Computed values

r2SCAN meta-GGA run on MgPtAu [#8] finished: states at the Fermi level = 0.23 per eV per atom